| compound | symmetry | method | result |
|---|---|---|---|
| C6H5ClN2O | P21/c | r2SCAN+rVV10 | conventional cell volume (Z = 4) 629.4 Å³ |
| ReYNSeF2 | P-1 | r2SCAN+rVV10 | conventional cell volume (Z = 8) 816.0 Å³; volume per atom 17.00 Å³ |
| Hf6CuBi2 | P-62m | r²SCAN | conventional cell volume 194.2 Å³; number of atoms in the cell 9 |
| Au2InSb | P21/m | r²SCAN | conventional cell volume 176.0 Å³; number of formula units Z 2 |
| GaZnY | P63mc | LDA | conventional cell volume 112.3 Å³; number of atoms in the cell 6 |
| Th2Cu3K3S7 | Cmcm | AM05 | conventional cell volume (60 atoms) 1402 Å³ |
| gamma-GaSe | R3m | r2SCAN+D3(BJ) | conventional cell volume (hexagonal axes, 12 atoms) 293.9 Å³ |
| Al3Ga | Pm-3m | PET-OMAD-S (machine-learned potential) | conventional cell volume 65.30 Å³; number of formula units Z 1 |
| Ti4C3As2 | R-3m | r²SCAN | conventional cell volume (hexagonal axes) 379.1 Å³; number of atoms in the cell 27; volume per atom 14.04 Å³ |
| Nb2TaC3 | R3m | r²SCAN | conventional cell volume (hexagonal axes, Z = 6) 402.8 Å³; volume per atom 11.19 Å³ |
| double perovskite MoZnBa2O6 | - | r²SCAN | conventional cell volume (40 atoms) 533.6 Å³; volume per atom 13.34 Å³ |
| Al2Pt9Nb | P4/mmm | r²SCAN | conventional cell volume (12 atoms) 180.7 Å³ |
| Zn2CdMgS4 | Cm | GGA-PBEsol | conventional cell volume 340.8 Å³; number of formula units Z 2 |
| Sn2SrSb2 | P-3m1 | optB88-vdW | conventional cell volume 178.8 Å³; number of formula units Z 1 |
| orthorhombic LaGaO3 | Pnma | HSEsol | conventional cell volume (20 atoms) 229.6 Å³ |
| Zn3S2Te | P63mc | GGA-PBEsol | conventional cell volume (12 atoms) 263.4 Å³ |